- InSnCrCl<sub>6</sub> [P3], strained +4.5% in shear between [1-100] and [11-20]: vdW-DF-cx calculated electronic band gap 1.33 eV